[HSE06] tetragonal CdCu2GeSe4: volume of the unit cell (16 atoms) = 374.1 Å³, volume per atom = 23.38 Å³
[PBE] orthorhombic Na2K3Cl5 in Immm, no. 71: unit cell volume = 577.4 Å³, number of atoms in the cell = 20
[LDA] fcc Ti: conventional cell volume = 63.97 Å³, number of atoms in the cell = 4, volume per atom = 15.99 Å³
[PBEsol] rutile GeO2: cell volume (6 atoms) = 56.55 Å³, volume per atom = 9.426 Å³
[r²SCAN+rVV10] elpasolite ScKCs2Cl6: cell volume V (40 atoms) = 1261 Å³
[N12] AuAlI4 in I-4: cell volume (Z = 2) = 516.0 Å³, volume per atom = 43.00 Å³
[MACE-MPA-0 (machine-learned potential)] orthorhombic SnPd: unit cell volume = 159.5 Å³, number of atoms in the cell = 8, volume per atom = 19.94 Å³
[r²SCAN+rVV10] tetragonal Pt5PdCo2 in I4/mmm, no. 139: unit-cell volume = 228.3 Å³, number of formula units Z = 2